crystal; symmetry; functional; remark; result
Fe3Pt2PdNi6; Pmm2; HSE06; -; "volume of the conventional unit cell 152.2 Å³; number of atoms in the cell 12"
FrCuCl₆; P-1; r2SCAN+rVV10; -; unit cell volume (Z = 1) 237.9 Å³
zinc-blende GaSb; F-43m; PET-OMat-S+D3(BJ) (machine-learned potential); -; volume of the conventional unit cell (Z = 4) 230.3 Å³
AuF; P2₁/m; r2SCAN+rVV10; -; cell volume (4 atoms) 58.48 Å³
Cr₂VAs₂I₂; C2/m; PBEsol; -; "volume of the unit cell 313.4 Å³; number of formula units Z 2"
MgZn₂O₃; Cm; rigid-ion Morse (force field); -; "volume of the unit cell (24 atoms) 283.3 Å³; volume per atom 11.80 Å³"
Hg₂GeTe₄; I-4; r2SCAN+D4; -; cell volume V (Z = 2) 460.9 Å³
Pd₃In₂Ge; P6/mmm; OFR2; -; "unit cell volume 115.7 Å³; number of formula units Z 1; volume per atom 19.28 Å³"
Nb5O12F; Pmma; r²SCAN; -; "volume of the conventional unit cell 435.6 Å³; number of atoms in the cell 36; volume per atom 12.10 Å³"
benitoite-type BaTiSi₃O₉; -; HSE06; -; "volume of the conventional unit cell 374.9 Å³; number of atoms in the cell 28"
Ca₂AgIn; Fm-3m; HSE12s; -; "unit-cell volume (Z = 4) 445.6 Å³; volume per atom 27.85 Å³"
La₃Co₂NiSn₃; P-62m; PBEsol; -; cell volume V (Z = 1) 188.5 Å³
Y₈ON₅; Cmmm; PBEsol; doubtful: it relaxed to a cell whose proportions differ from the given one's by over 8%; "unit cell volume (Z = 2) 457.9 Å³; volume per atom 16.36 Å³"
InSeBr; P3m1; r2SCAN+rVV10; -; "unit cell volume 95.13 Å³; number of formula units Z 1"
Mg₃CdSn₂O₆; P4mm; r2SCAN+rVV10; -; "volume of the conventional unit cell 192.5 Å³; number of formula units Z 1"
TiMo₂N₂; R-3m; vdW-DF-cx; -; "unit cell volume (hexagonal axes, 15 atoms) 164.2 Å³; volume per atom 10.95 Å³"
Al₈Ga; I4/mmm; PET-MAD-S 1.6 (machine-learned potential); -; cell volume V (Z = 2) 288.3 Å³
PtZrIrS₅; Pm; r2SCAN+rVV10; -; "cell volume V 1559 Å³; number of formula units Z 10"
Pb2CoSe2Te; P3m1; MACE-MPA-0 (machine-learned potential); -; "cell volume (6 atoms) 151.1 Å³; volume per atom 25.18 Å³"
Pd₄GeSe₈; R-3m; r²SCAN; -; "unit cell volume (hexagonal axes, 39 atoms) 865.8 Å³; volume per atom 22.20 Å³"
In2Al2AsP2Sb; Pm; PET-OMAD-S (machine-learned potential); -; "unit cell volume 203.9 Å³; number of atoms in the cell 8; volume per atom 25.49 Å³"
α-Po; -; PET-MAD-S 1.6 (machine-learned potential); -; "volume of the unit cell 36.83 Å³; number of atoms in the cell 1"
Pb₂HfTiO₆; P4mm; PBE+U; -; "cell volume V 138.7 Å³; number of formula units Z 1"
AsNO; Cc; PET-MAD-S 1.6 (machine-learned potential); -; "unit cell volume 180.6 Å³; number of formula units Z 4"